Calculated properties

## Al₂GaCu₃Se₆ (C2)
r²SCAN results
remark: signs depend on the cell's orientation
r61 (ionic): 0.62 pm/V
r43 (ionic): -0.63 pm/V
r12 (ionic): 0.52 pm/V
r32 (ionic): -0.48 pm/V
r52 (ionic): -0.06 pm/V
r63 (ionic): -0.06 pm/V

## MoO₂F₂ (Pmc2₁)
r²SCAN and r²SCAN+rVV10 results
remark: signs depend on the cell's orientation
r33 (ionic): 10.7 pm/V
r13 (ionic): 1.12 pm/V
r23 (ionic): -0.63 pm/V
r51 (ionic): 0.17 pm/V
r42 (ionic): 0.11 pm/V